First-principles data

Within HSEsol, manganese ditelluride (P6_3/mmc) (remark: not the ground state) is found to have a net magnetisation of 3.28 μB per formula unit.
Within DFT (PBEsol), Ga1 In1 Lu1 Mg1 (Pmmm) is found to have a net magnetisation of 0.00 μB per formula unit.
Within HSE06 hybrid DFT, Co1 Ir1 V2 (R-3m) (remark: not the ground state) is found to have a net magnetisation of 2.09 μB per formula unit.
Within r2SCAN meta-GGA, Ba3 Br1 O2 (P2_1/m) is found to have a net magnetisation of 0.00 μB per formula unit.
Sb2Fe2P3Cl3 (Pmm2) was studied in DFT (PBE) (remark: another spin order may be lower), where its net magnetisation equals 4.42 μB per formula unit.
Within DFT (PBEsol), Ti3Al (P63/mmc) is found to have a net magnetisation of 0.00 μB per formula unit.
Be1 S1 Si1 Zr2 (P-6m2) was studied in r2SCAN meta-GGA, where its net magnetisation equals 0.00 μB per formula unit.
Co5 Nb1 (P-62m) was studied in HSE06 hybrid DFT (remark: doubtful: the cell isn't fully relaxed; another spin order may be lower), where its net magnetisation equals 8.27 μB per formula unit.
Within HSE12s, Co2 Fe3 Ni1 Pt4 (Pmm2) (remark: another spin order may be lower) is found to have a net magnetisation of 16.89 μB per formula unit.
Within r2SCAN meta-GGA, Heusler Co2MnGa (Fm-3m) is found to have a net magnetisation of 4.27 μB per formula unit.
LuScNi4B4C2 (P4/mmm) was studied in r2SCAN meta-GGA, where its net magnetisation equals 0.00 μB per formula unit.
Fe4 Li3 Mo4 Na1 O20 (Cm) was studied in r²SCAN+U, where its net magnetisation equals 0.00 μB per formula unit.
Within r²SCAN+U, Cr1 F6 Zr1 (I4/mmm) is found to have a net magnetisation of 0.00 μB per formula unit.
As2 Ca1 Co1 O7 (P2_1/c) was studied in r²SCAN+U, where its net magnetisation equals 0.00 μB per formula unit.
Cs6 K7 (P6_3/mmc) was studied in r²SCAN+rVV10, where its net magnetisation equals 0.00 μB per formula unit.
Within DFT (PBEsol), Cu2 Mn1 S3 Si1 Te1 (Cm) (remark: not the ground state) is found to have a net magnetisation of 5.00 μB per formula unit.